{"compound": "breithauptite (nickel antimonide)", "method": "LDA", "unit-cell volume (Z = 2) [Å³]": 65.81}
{"compound": "orthorhombic Li4TaN3", "space_group": "#73", "method": "r²SCAN", "unit cell volume [Å³]": 666.2, "number of atoms in the cell": 64, "volume per atom [Å³]": 10.41}
{"compound": "monoclinic Rb6TiVO7", "space_group": "#7", "method": "PBE+U", "volume of the conventional unit cell [Å³]": 660.3, "number of formula units Z": 2}
{"compound": "HfBr2F2", "space_group": "P4/mmm", "method": "HSE06+D3", "volume of the unit cell [Å³]": 148.1, "number of atoms in the cell": 5, "volume per atom [Å³]": 29.62}
{"compound": "hexagonal lithium iodide", "space_group": "#194", "method": "HSEsol+SOC", "volume of the conventional unit cell [Å³]": 123.0, "number of formula units Z": 2}
{"compound": "BaMg2PbSb", "space_group": "Pmm2", "method": "PBEsol", "volume of the unit cell (Z = 2) [Å³]": 295.3}
{"compound": "Ge-fresnoite (barium titanium germanate)", "space_group": "#100", "method": "r²SCAN", "cell volume [Å³]": 412.9, "number of formula units Z": 2}
{"compound": "monoclinic Zr2CuGa3", "space_group": "#8", "method": "r²SCAN", "unit cell volume [Å³]": 201.7, "number of atoms in the cell": 12}
{"compound": "L10 TaIr", "method": "PET-OMat-S (machine-learned potential)", "unit-cell volume [Å³]": 32.27, "number of atoms in the cell": 2}
{"compound": "Ba4MgAgSn4", "space_group": "Cm", "method": "PBEsol", "cell volume (Z = 2) [Å³]": 662.9, "volume per atom [Å³]": 33.15}
{"compound": "YCuS2", "space_group": "Pnma", "method": "r²SCAN+rVV10", "volume of the conventional unit cell (16 atoms) [Å³]": 327.4}
{"compound": "triclinic BaAg2SnSe3Te", "space_group": "#1", "method": "HSE06", "unit-cell volume [Å³]": 242.6, "number of atoms in the cell": 8}
{"compound": "tetragonal Gd2SnGe2", "space_group": "#127", "method": "r²SCAN", "cell volume [Å³]": 237.2, "number of atoms in the cell": 10}
{"compound": "triclinic ordered CuIn0.5Al0.5SeS", "space_group": "#1", "method": "HSE06", "unit cell volume (8 atoms) [Å³]": 173.2}
{"compound": "hexagonal Rb2Zn2AsP", "space_group": "#187", "method": "r²SCAN+rVV10", "conventional cell volume [Å³]": 160.3, "number of formula units Z": 1}
{"compound": "tetragonal Zr5Ga2Bi", "space_group": "#140", "method": "r²SCAN", "volume of the unit cell (32 atoms) [Å³]": 681.0}
{"compound": "tetragonal SrCaNb2O6", "space_group": "#123", "method": "SevenNet-0 (machine-learned potential)", "unit cell volume [Å³]": 134.7, "number of formula units Z": 1, "volume per atom [Å³]": 13.47}
{"compound": "rhombohedral La2RhSe", "space_group": "#166", "method": "MACE-MPA-0 (machine-learned potential)", "unit cell volume (hexagonal axes, Z = 3) [Å³]": 339.8, "volume per atom [Å³]": 28.32}
{"compound": "CuMn2O6", "space_group": "P-31m", "method": "r²SCAN+U", "volume of the unit cell [Å³]": 85.05, "number of atoms in the cell": 9}
{"compound": "tetragonal LaAg2SnGe", "space_group": "#107", "method": "r²SCAN", "unit cell volume (10 atoms) [Å³]": 227.9}
{"compound": "monoclinic Ca3PdO4", "space_group": "#12", "method": "r²SCAN+rVV10", "unit-cell volume (16 atoms) [Å³]": 210.7}
{"compound": "ZnIn2SnO6", "space_group": "R3", "method": "r²SCANh", "volume of the unit cell (hexagonal axes, 30 atoms) [Å³]": 358.2, "volume per atom [Å³]": 11.94}
{"compound": "monoclinic ScYTa2O8", "space_group": "#5", "method": "PBEsol", "cell volume V (Z = 2) [Å³]": 275.3, "volume per atom [Å³]": 11.47}
{"compound": "FeO3", "space_group": "Pm-3m", "method": "r²SCAN+U", "conventional cell volume [Å³]": 49.88, "number of formula units Z": 1, "volume per atom [Å³]": 12.47}